Simulation summary

With r2SCAN, we obtain for Ag3ZnIn2 in C2/c a volume of the unit cell (Z = 4) of 456.2 Å³.
Calculations on tetragonal K2HgO2 in #139 with r2SCAN+D4 yield a cell volume V (10 atoms) of 209.6 Å³ and a volume per atom of 20.96 Å³.
Calculations on Nb2AlC MAX phase with PBEsol yield a volume of the unit cell of 114.4 Å³ and a number of atoms in the cell of 8.
Calculations on Li2TaNbO6 in R3 with MACE-MPA-0 (machine-learned potential) yield a cell volume (hexagonal axes) of 350.7 Å³, a number of formula units Z of 3 and a volume per atom of 11.69 Å³.
With PBEsol, we obtain for rhombohedral In5Al3As5Sb3 in #160 a volume of the conventional unit cell (hexagonal axes) of 1366 Å³ and a number of formula units Z of 3.
With SevenNet-0 (machine-learned potential), we obtain for orthorhombic RuIrO4 in #31 a unit cell volume of 130.9 Å³ and a number of formula units Z of 2.
Calculations on rhombohedral CaHfO2F2 in #160 with LDA yield a cell volume (hexagonal axes, 18 atoms) of 209.0 Å³ and a volume per atom of 11.61 Å³.
Calculations on monoclinic SrCoO2F in #11 with r2SCAN+U yield a volume of the conventional unit cell of 289.2 Å³ and a number of atoms in the cell of 20.
Calculations on cubic WRu4Ga3 in #229 with r2SCAN yield a volume of the unit cell (Z = 2) of 221.4 Å³ and a volume per atom of 13.84 Å³.
Calculations on rhombohedral CO2 in #155 with PBEsol yield a conventional cell volume (hexagonal axes) of 248.7 Å³ and a number of atoms in the cell of 27.
With PBEsol, we obtain for triclinic CsRbCd2SbAs in #1 a cell volume V of 771.4 Å³ and a number of formula units Z of 4.
Calculations on rhombohedral Cd5SeTe4 in #160 with PBEsol yield a cell volume (hexagonal axes, 30 atoms) of 987.7 Å³.
With PBEsol, we obtain for orthorhombic Al2BAs3 in #44 a conventional cell volume (Z = 2) of 234.6 Å³.
Calculations on V2PtNiSi4 in Pm with PET-OMat-S (machine-learned potential) yield a unit-cell volume (8 atoms) of 111.6 Å³.
Calculations on CsUF5 in Imma with r2SCAN+U yield a unit cell volume (Z = 4) of 667.8 Å³.
Calculations on zincblende BeS in #216 with PBE yield a conventional cell volume of 116.0 Å³ and a number of formula units Z of 4.